{"formula": "NaSmUO5", "sg": "P-1", "xc": "r2SCAN meta-GGA", "remark": "4f moments left out", "net moment per formula unit [μB]": 0.00}
{"formula": "monoclinic TcOCl₂", "sg": "C2/m, monoclinic", "xc": "r2SCAN+rVV10", "net moment per formula unit [μB]": 0.00}
{"formula": "tetragonal Li₂Zn₃P₂H₂", "sg": "I4̄2d, tetragonal", "xc": "r2SCAN meta-GGA", "net moment per formula unit [μB]": 0.00}
{"formula": "rhombohedral Y₃Rh₄Sn", "sg": "R3̄m, rhombohedral", "xc": "r2SCAN meta-GGA", "net moment per formula unit [μB]": 0.49}
{"formula": "monoclinic Cd₂Si₂As₃P", "sg": "C2, monoclinic", "xc": "HSE06 hybrid DFT", "net moment per formula unit [μB]": 0.00}
{"formula": "orthorhombic LiMoO₃", "sg": "Imm2, orthorhombic", "xc": "r2SCAN meta-GGA", "net moment per formula unit [μB]": 0.00}
{"formula": "tetragonal UBiTe", "sg": "P4/nmm, tetragonal", "xc": "mBEEF", "net moment per formula unit [μB]": 2.79}
{"formula": "Yb2CdS4", "sg": "Fd-3m", "xc": "HSE06 hybrid DFT", "remark": "in its own antiferromagnetic order", "net moment per formula unit [μB]": 0.00}
{"formula": "orthorhombic PuFeGeH₂", "sg": "Cmcm, orthorhombic", "xc": "r2SCAN meta-GGA", "net moment per formula unit [μB]": 0.00}
{"formula": "tetragonal MnFeAl", "sg": "P4/nmm, tetragonal", "xc": "r2SCAN+rVV10", "net moment per formula unit [μB]": 0.00}
{"formula": "tetragonal TiMoIrO₉", "sg": "P4mm, tetragonal", "xc": "HSE06 hybrid DFT", "remark": "doubtful: the cell isn't fully relaxed", "net moment per formula unit [μB]": 0.06}
{"formula": "orthorhombic CsBi₃Se₅", "sg": "Pnma, orthorhombic", "xc": "r2SCAN+rVV10", "net moment per formula unit [μB]": 0.00}